First-principles data

compound & symmetry & method & remark & result \\
\hline
Sr2IrO3 & Immm & r²SCAN & - & conventional cell volume 181.7 Å³; number of atoms in the cell 12 \\
Mn$_{3}$NiF$_{8}$ & P$\bar{4}$2m & PET-OMat-S (machine-learned potential) & doubtful & conventional cell volume (12 atoms) 144.0 Å³ \\
Ba$_{2}$Pt & R$\bar{3}$m & r2SCAN+rVV10 & - & conventional cell volume (hexagonal axes, 9 atoms) 399.6 Å³ \\
Y3Fe2B2N3 & I4/mmm & PET-OMat-S (machine-learned potential) & - & conventional cell volume (Z = 2) 243.9 Å³; volume per atom 12.19 Å³ \\
Ba$_{3}$Fe$_{2}$WO$_{9}$ & P6$_{3}$mc & PBE+U & - & conventional cell volume 421.5 Å³; number of formula units Z 2 \\
S & I4/mmm & optB88-vdW & - & conventional cell volume (4 atoms) 91.44 Å³ \\
Ta$_{2}$Nb$_{2}$B$_{3}$C & Cmcm & GGA-PBE & - & conventional cell volume 366.7 Å³; number of formula units Z 4 \\
TiNi$_{2}$Cu & Pmmn & r²SCAN & - & conventional cell volume 94.32 Å³; number of formula units Z 2 \\
HfSeTe & P$\bar{6}$m2 & LDA & - & conventional cell volume (6 atoms) 153.5 Å³ \\
Bi2Ga4O9 & Pbam & LDA & - & conventional cell volume (Z = 2) 376.5 Å³ \\
Au$_{2}$O$_{3}$ & Fdd2 & GGA-PBEsol & - & conventional cell volume 524.6 Å³; number of atoms in the cell 40 \\
Sr$_{2}$LuBiO$_{6}$ & P2$_{1}$/c & r2SCAN+rVV10 & - & conventional cell volume 287.4 Å³; number of atoms in the cell 20 \\